Calculated properties

hexagonal lutetium monosulfide (space group P6$_{3}$mc)
functional: DFT-PBEsol
unit cell volume (Z = 2): 100.2 Å³
volume per atom: 25.06 Å³

orthorhombic CrRu$_{6}$Ga$_{4}$Al (space group Immm)
functional: DFT (r2SCAN)
unit cell volume: 322.6 Å³
number of atoms in the cell: 24
volume per atom: 13.44 Å³

monoclinic Ti$_{6}$Al$_{3}$C$_{2}$N (space group Cm)
functional: MACE-MPA-0 (machine-learned potential)
unit cell volume (Z = 2): 327.1 Å³
volume per atom: 13.63 Å³

orthorhombic ordered Sn$_{0.25}$Ge$_{0.125}$Si$_{0.625}$ (space group Ima2)
functional: hybrid DFT (HSE06)
unit cell volume (32 atoms): 761.6 Å³